First-principles data

[vdW-DF3-opt2] KHg2InSe4 [I222]: cell volume V (Z = 2) = 486.9 Å³
[PET-MAD-S 1.6 (machine-learned potential)] HfZr₃O₈ [C222]: conventional cell volume = 343.2 Å³, number of formula units Z = 2, volume per atom = 14.30 Å³
[PET-OMat-S (machine-learned potential)] NiTaNb₂W₄ [C2/m]: cell volume V (16 atoms) = 261.7 Å³, volume per atom = 16.36 Å³
[SevenNet-0 (machine-learned potential)] Sn₃GeSi₂N₈ [Pm]: cell volume V = 198.2 Å³, number of atoms in the cell = 14
[r²SCAN] ZrP₂O₆F₂ [P3̄m1]: volume of the conventional unit cell (Z = 1) = 157.1 Å³, volume per atom = 14.28 Å³
[PBEsol] Cs₄PdPtTe₄ [C2/m]: volume of the conventional unit cell = 741.5 Å³, number of formula units Z = 2, volume per atom = 37.08 Å³
[r²SCAN] Ca₂YNi [Cmcm]: unit cell volume (Z = 4) = 495.7 Å³, volume per atom = 30.98 Å³
[r²SCAN+rVV10] TaBrCl4 [P-1]: unit-cell volume (Z = 2) = 325.3 Å³
[SevenNet-l3i5 (machine-learned potential)] BaTiIrGa [F4̄3m]: cell volume V (16 atoms) = 304.0 Å³
[vdW-DF] LiZrPtIn [P4/nmm]: unit-cell volume = 157.7 Å³, number of atoms in the cell = 8
[r²SCAN] Sc₂RuNi [P4/mmm]: unit cell volume (4 atoms) = 63.82 Å³
[PET-MAD-S 1.6 (machine-learned potential)] In₃AlP₂As₂ [P3m1]: unit cell volume (8 atoms) = 205.2 Å³